DFT results

We ran DFT (r2SCAN) on hexagonal TiVCP (space group P-6m2) and found that its electrons per atom (filled shells, P 3p) is 3.7 and its band centre from the Fermi level (filled shells, P 3p) is -3.83 eV.
When monoclinic Ag2FeSiS4 (space group Pc) is calculated with r²SCAN and HSE06, the elastic constant (C46) is -1.1 GPa.
We ran r²SCAN+rVV10 on CsSnSe3 (space group P-1) and found that its elastic constant (C45) is 3.3 GPa, its elastic constant (C46) is -0.5 GPa and its elastic constant (C56) is 1.2 GPa.
When monoclinic BaCuZn4 (space group C2/m) is calculated with DFT (r2SCAN), the states at the Fermi level is 0.44 per eV per atom.